Valence-band holes in BaGe2S5 (No. 227) was studied in r²SCAN+SOC, where its Seebeck coefficient at 900 K (doping 1e+18 per cm³) equals 749 μV/K, its Seebeck coefficient at 900 K (doping 1e+19 per cm³) equals 551 μV/K, its Seebeck coefficient at 900 K (doping 1e+20 per cm³) equals 353 μV/K and its Seebeck coefficient at 900 K (doping 1e+21 per cm³) equals 163 μV/K.
Within r²SCAN+SOC, holes in Ba3Zr2O7 (I4/mmm) is found to have a Seebeck coefficient at 900 K (doping 1e+18 per cm³) of 876 μV/K, a Seebeck coefficient at 900 K (doping 1e+19 per cm³) of 678 μV/K, a Seebeck coefficient at 900 K (doping 1e+20 per cm³) of 479 μV/K and a Seebeck coefficient at 900 K (doping 1e+21 per cm³) of 281 μV/K.
Valence-band holes in α-La2W2O9 was studied in HSE06+SOC, where its Seebeck coefficient at 900 K (doping 1e+18 per cm³) equals 760 μV/K, its Seebeck coefficient at 900 K (doping 1e+19 per cm³) equals 561 μV/K, its Seebeck coefficient at 900 K (doping 1e+20 per cm³) equals 363 μV/K and its Seebeck coefficient at 900 K (doping 1e+21 per cm³) equals 167 μV/K.
Valence-band holes in CuTaS3 (copper tantalum sulfide) (No. 62) was studied in r²SCAN+SOC (remark: The undoped crystal's own electrons and holes change the coefficient by 10 μV/K or more up to 10¹⁹ per cm³ at 600 K and up to 10²⁰ at 900 K, and the second set's often at heavier doping and lower temperature too. Those values, of which some even have their sign reversed, hang on the gap, and on giving electrons and holes the same relaxation time. r2SCAN usually makes a gap too narrow), where its Seebeck coefficient at 900 K (doping 1e+19 per cm³) equals 132 μV/K, its Seebeck coefficient at 900 K (doping 1e+20 per cm³) equals 350 μV/K and its Seebeck coefficient at 900 K (doping 1e+21 per cm³) equals 180 μV/K.
Electrons in BaYZn3GaO7 (P63mc) was studied in r²SCAN+SOC, where its Seebeck coefficient at 900 K (doping 1e+18 per cm³) equals -498 μV/K, its Seebeck coefficient at 900 K (doping 1e+19 per cm³) equals -302 μV/K and its Seebeck coefficient at 900 K (doping 1e+20 per cm³) equals -130 μV/K.
Within r²SCAN+SOC, electrons as charge carriers in Rb2GeS3 (No. 12) is found to have a Seebeck coefficient at 900 K (doping 1e+18 per cm³) of -670 μV/K, a Seebeck coefficient at 900 K (doping 1e+19 per cm³) of -472 μV/K, a Seebeck coefficient at 900 K (doping 1e+20 per cm³) of -277 μV/K and a Seebeck coefficient at 900 K (doping 1e+21 per cm³) of -93 μV/K.
Electrons as charge carriers in AgCuHgGeSe4 (No. 82) was studied in r²SCAN+SOC (remark: The undoped crystal's own electrons and holes change the coefficient by 10 μV/K or more up to 10¹⁸ per cm³ at 300 K, up to 10¹⁹ at 600 K and up to 10¹⁹ at 900 K, and the second set's often at heavier doping and lower temperature too. Those values hang on the gap, and on giving electrons and holes the same relaxation time. r2SCAN can close a real gap), where its Seebeck coefficient at 900 K (doping 1e+18 per cm³) equals -74 μV/K, its Seebeck coefficient at 900 K (doping 1e+19 per cm³) equals -95 μV/K and its Seebeck coefficient at 900 K (doping 1e+20 per cm³) equals -129 μV/K.
Within r²SCAN+SOC, electrons in Al4SbAs3 (P-43m) is found to have a Seebeck coefficient at 900 K (doping 1e+18 per cm³) of -446 μV/K, a Seebeck coefficient at 900 K (doping 1e+19 per cm³) of -260 μV/K and a Seebeck coefficient at 900 K (doping 1e+20 per cm³) of -108 μV/K.
Within r²SCAN+SOC, electrons in GeAs2Se4 (R-3m) (remark: The undoped crystal's own electrons and holes change the coefficient by 10 μV/K or more up to 10¹⁸ per cm³ at 600 K and up to 10¹⁹ at 900 K, and the second set's often at heavier doping and lower temperature too. Those values hang on the gap, and on giving electrons and holes the same relaxation time. r2SCAN usually makes a gap too narrow. HSE06 gives these bands a gap of 0.75 eV) is found to have a Seebeck coefficient at 900 K (doping 1e+19 per cm³) of -302 μV/K, a Seebeck coefficient at 900 K (doping 1e+20 per cm³) of -266 μV/K and a Seebeck coefficient at 900 K (doping 1e+21 per cm³) of -140 μV/K.
Within r²SCAN+SOC, electrons as charge carriers in Sr3Al2WO9 (strontium aluminum tungsten oxide) (No. 164) is found to have a Seebeck coefficient at 900 K (doping 1e+18 per cm³) of -798 μV/K, a Seebeck coefficient at 900 K (doping 1e+19 per cm³) of -599 μV/K, a Seebeck coefficient at 900 K (doping 1e+20 per cm³) of -403 μV/K and a Seebeck coefficient at 900 K (doping 1e+21 per cm³) of -214 μV/K.
Within HSE06+SOC, holes in defect chalcopyrite ZnGa2Se4 (I-4) is found to have a Seebeck coefficient at 900 K (doping 1e+18 per cm³) of 699 μV/K, a Seebeck coefficient at 900 K (doping 1e+19 per cm³) of 501 μV/K, a Seebeck coefficient at 900 K (doping 1e+20 per cm³) of 307 μV/K and a Seebeck coefficient at 900 K (doping 1e+21 per cm³) of 141 μV/K.
Holes in Ba2YNbO6 (I4/m) was studied in HSE06+SOC, where its Seebeck coefficient at 900 K (doping 1e+18 per cm³) equals 861 μV/K, its Seebeck coefficient at 900 K (doping 1e+19 per cm³) equals 662 μV/K, its Seebeck coefficient at 900 K (doping 1e+20 per cm³) equals 464 μV/K and its Seebeck coefficient at 900 K (doping 1e+21 per cm³) equals 266 μV/K.
Valence-band holes in paraelectric hexagonal YGaO3 was studied in r²SCAN+SOC, where its Seebeck coefficient at 900 K (doping 1e+18 per cm³) equals 813 μV/K, its Seebeck coefficient at 900 K (doping 1e+19 per cm³) equals 615 μV/K, its Seebeck coefficient at 900 K (doping 1e+20 per cm³) equals 418 μV/K and its Seebeck coefficient at 900 K (doping 1e+21 per cm³) equals 238 μV/K.
Within r²SCAN+SOC, valence-band holes in kotoite-type cadmium orthoborate is found to have a Seebeck coefficient at 900 K (doping 1e+18 per cm³) of 733 μV/K, a Seebeck coefficient at 900 K (doping 1e+19 per cm³) of 535 μV/K, a Seebeck coefficient at 900 K (doping 1e+20 per cm³) of 339 μV/K and a Seebeck coefficient at 900 K (doping 1e+21 per cm³) of 164 μV/K.
Within HSE06+SOC, electrons as charge carriers in CaAgSeF (No. 129) is found to have a Seebeck coefficient at 900 K (doping 1e+18 per cm³) of -484 μV/K, a Seebeck coefficient at 900 K (doping 1e+19 per cm³) of -290 μV/K and a Seebeck coefficient at 900 K (doping 1e+20 per cm³) of -121 μV/K.
Valence-band holes in SrHgO2 (strontium mercury oxide) (No. 166) was studied in HSE06+SOC, where its Seebeck coefficient at 900 K (doping 1e+18 per cm³) equals 824 μV/K, its Seebeck coefficient at 900 K (doping 1e+19 per cm³) equals 626 μV/K, its Seebeck coefficient at 900 K (doping 1e+20 per cm³) equals 430 μV/K and its Seebeck coefficient at 900 K (doping 1e+21 per cm³) equals 247 μV/K.
Electrons as charge carriers in Sr3Lu4O9 (strontium lutetium oxide) (No. 146) was studied in HSE06+SOC, where its Seebeck coefficient at 900 K (doping 1e+18 per cm³) equals -525 μV/K, its Seebeck coefficient at 900 K (doping 1e+19 per cm³) equals -328 μV/K and its Seebeck coefficient at 900 K (doping 1e+20 per cm³) equals -148 μV/K.
Within r²SCAN+SOC, holes in full-Heusler Fe2NbAl (Fm-3m) (remark: The undoped crystal's own electrons and holes change the coefficient by 10 μV/K or more up to 10¹⁸ per cm³ at 600 K and up to 10²⁰ at 900 K, and the second set's often at heavier doping and lower temperature too. Those values hang on the gap, and on giving electrons and holes the same relaxation time) is found to have a Seebeck coefficient at 900 K (doping 1e+18 per cm³) of 118 μV/K, a Seebeck coefficient at 900 K (doping 1e+19 per cm³) of 230 μV/K, a Seebeck coefficient at 900 K (doping 1e+20 per cm³) of 358 μV/K and a Seebeck coefficient at 900 K (doping 1e+21 per cm³) of 208 μV/K.
Within HSE06+SOC, electrons as charge carriers in Rh2UO6 (rhodium uranium oxide) (No. 136) (remark: The electrons are so heavy that they may hop rather than move in bands, which the calculation assumes) is found to have a Seebeck coefficient at 900 K (doping 1e+18 per cm³) of -850 μV/K, a Seebeck coefficient at 900 K (doping 1e+19 per cm³) of -653 μV/K, a Seebeck coefficient at 900 K (doping 1e+20 per cm³) of -454 μV/K and a Seebeck coefficient at 900 K (doping 1e+21 per cm³) of -256 μV/K.
Within r²SCAN+SOC, electrons as charge carriers in YPtGe2 (yttrium platinum germanide) (No. 71) (remark: The undoped crystal's own electrons and holes change the coefficient by 10 μV/K or more up to 10²¹ per cm³ at 300 K, up to 10²¹ at 600 K and up to 10²¹ at 900 K, and the second set's often at heavier doping and lower temperature too. Those values, of which some even have their sign reversed, hang on the overlap, and on giving electrons and holes the same relaxation time. HSE06 gives these bands no gap) is found to have a Seebeck coefficient at 900 K (doping 1e+18 per cm³) of 8 μV/K, a Seebeck coefficient at 900 K (doping 1e+19 per cm³) of 8 μV/K, a Seebeck coefficient at 900 K (doping 1e+20 per cm³) of 8 μV/K and a Seebeck coefficient at 900 K (doping 1e+21 per cm³) of 6 μV/K.
Valence-band holes in KAsF6 (potassium hexafluoroarsenate) (No. 148) was studied in r²SCAN+SOC (remark: The holes are so heavy that they may hop rather than move in bands, which the calculation assumes), where its Seebeck coefficient at 900 K (doping 1e+18 per cm³) equals 912 μV/K, its Seebeck coefficient at 900 K (doping 1e+19 per cm³) equals 714 μV/K, its Seebeck coefficient at 900 K (doping 1e+20 per cm³) equals 515 μV/K and its Seebeck coefficient at 900 K (doping 1e+21 per cm³) equals 318 μV/K.
Electrons as charge carriers in DyPdSb (dysprosium palladium antimonide) (No. 186) was studied in HSE06, where its Seebeck coefficient at 900 K (doping 1e+18 per cm³) equals 1 μV/K, its Seebeck coefficient at 900 K (doping 1e+19 per cm³) equals -1 μV/K, its Seebeck coefficient at 900 K (doping 1e+20 per cm³) equals -19 μV/K and its Seebeck coefficient at 900 K (doping 1e+21 per cm³) equals -86 μV/K.
Electrons as charge carriers in Li2CN2 (lithium cyanamide) (No. 139) was studied in r²SCAN+SOC, where its Seebeck coefficient at 900 K (doping 1e+18 per cm³) equals -645 μV/K, its Seebeck coefficient at 900 K (doping 1e+19 per cm³) equals -447 μV/K, its Seebeck coefficient at 900 K (doping 1e+20 per cm³) equals -256 μV/K and its Seebeck coefficient at 900 K (doping 1e+21 per cm³) equals -96 μV/K.
Electrons as charge carriers in GaSnF5 (gallium tin fluoride) (No. 15) was studied in r²SCAN+SOC, where its Seebeck coefficient at 900 K (doping 1e+18 per cm³) equals -704 μV/K, its Seebeck coefficient at 900 K (doping 1e+19 per cm³) equals -506 μV/K, its Seebeck coefficient at 900 K (doping 1e+20 per cm³) equals -312 μV/K and its Seebeck coefficient at 900 K (doping 1e+21 per cm³) equals -146 μV/K.